Simulation summary

formula & space group & theory & result \\
\hline
W₇Os₃B₂C₆ & P6̄m2 & r2SCAN & volume of the conventional unit cell 196.4 Å³; number of atoms in the cell 18 \\
Ni₂CuAg & Amm2 & PBEsol & conventional cell volume (16 atoms) 194.4 Å³; volume per atom 12.15 Å³ \\
cubic CoSe₂ & Pa3̄ & PBE0 & cell volume V (12 atoms) 213.8 Å³ \\
Ba₆Zn₆ZrS₁₄ & I4/mcm & HSEsol & volume of the conventional unit cell 2568 Å³; number of formula units Z 4; volume per atom 23.78 Å³ \\
NiCoIn & P63/mmc & PET-OMat-S (machine-learned potential) & volume of the conventional unit cell (Z = 2) 84.14 Å³ \\
rock-salt BaO & Fm-3m & LDA & cell volume (8 atoms) 162.6 Å³ \\
güggenite (MgCu₂O₃) & - & optPBE-vdW & unit cell volume (12 atoms) 125.0 Å³ \\
Li₃BiS₄ & I4/mmm & PET-MAD-S 1.6 (machine-learned potential) & unit cell volume 302.4 Å³; number of formula units Z 2 \\
L12 PtAu3 & Pm-3m & PBEsol & volume of the unit cell 66.81 Å³; number of formula units Z 1 \\
ordered Hf₀.₂₅Zr₀.₂₅Ti₀.₅O₂ & P2 & r2SCAN & unit-cell volume (12 atoms) 135.7 Å³ \\
demicheleite-(I) (BiSI) & - & PBEsol & volume of the unit cell (Z = 4) 359.3 Å³ \\
MnPt₄Pd₃ & I4/mmm & r2SCAN-L & cell volume 245.1 Å³; number of atoms in the cell 16 \\
Ca₃Cu₆As₃SbP₂ & P31m & r2SCAN & unit-cell volume 287.6 Å³; number of formula units Z 1 \\
LaNi₂Al₃ & P6/mmm & HSE06 & unit cell volume (6 atoms) 101.0 Å³; volume per atom 16.83 Å³ \\
Ir2RhAl8 & Immm & PET-OMat-S (machine-learned potential) & unit cell volume 334.1 Å³; number of atoms in the cell 22; volume per atom 15.18 Å³ \\
K₂ReBr₆ & C2/m & r2SCAN+rVV10 & unit cell volume (Z = 2) 546.3 Å³ \\
CoCuSn8 & C222 & vdW-DF-cx & unit cell volume 466.1 Å³; number of atoms in the cell 20 \\
Y2AgHg & Fm-3m & r2SCAN & volume of the unit cell (Z = 4) 393.8 Å³; volume per atom 24.61 Å³ \\
Tl₂CeDySe₄ & P2/m & r2SCAN+rVV10 & unit-cell volume (8 atoms) 237.4 Å³; volume per atom 29.68 Å³ \\
SrTiO₃ & Amm2 & r2SCAN & unit-cell volume (Z = 2) 119.9 Å³ \\
51R-SiC & - & SevenNet-l3i5 (machine-learned potential) & volume of the conventional unit cell (hexagonal axes, Z = 51) 1070 Å³; volume per atom 10.49 Å³ \\
KAgLa₂Br₈ & P2/m & r2SCAN+rVV10 & volume of the conventional unit cell 424.9 Å³; number of formula units Z 1; volume per atom 35.41 Å³ \\
Na₂ThSb₂ & P3̄m1 & PBEsol & cell volume V (5 atoms) 154.6 Å³ \\
CaAgZn₂ & R3m & LDA & cell volume (hexagonal axes) 231.4 Å³; number of formula units Z 3 \\
BiGa₂AlN₄ & Ama2 & HSE06 & unit cell volume 416.4 Å³; number of formula units Z 4 \\
SnSi₃Ge₄ & Amm2 & PET-MAD-S 1.6 (machine-learned potential) & unit cell volume 369.9 Å³; number of formula units Z 2; volume per atom 23.12 Å³ \\
ZnF₂ & P3̄m1 & r2SCAN+U+rVV10 & unit-cell volume 35.34 Å³; number of atoms in the cell 3 \\
SbAs & R3̄m & r2SCAN+rVV10 & volume of the conventional unit cell (hexagonal axes) 313.6 Å³; number of formula units Z 6; volume per atom 26.13 Å³ \\
FrPdIO₆ & P312 & r2SCAN & unit cell volume 162.3 Å³; number of formula units Z 1; volume per atom 18.03 Å³ \\
Sr2Ga2O5 & C2/m & PBEsol & unit cell volume (18 atoms) 241.0 Å³; volume per atom 13.39 Å³ \\
Li2MnSnSe4 & Pmn21 & r2SCAN & unit cell volume 408.2 Å³; number of formula units Z 2 \\
PbSbAsO₆ & P312 & PBEsol & unit cell volume (9 atoms) 123.2 Å³ \\